First-principles data

hexagonal MnScO3
functional: r²SCAN+U
spontaneous polarisation: 10.5 μC/cm²
switching barrier upper bound: 38.5 meV/atom

Ge4Se3S (Pmn21)
functional: DFT (r2SCAN)
spontaneous polarisation: 54.5 μC/cm²
switching barrier upper bound: 16.8 meV/atom
polar well depth upper bound: 16.8 meV/atom
ideal switching field upper bound: 3.6 MV/cm
non-polar reference's energy above the crystal: 16.8 meV/atom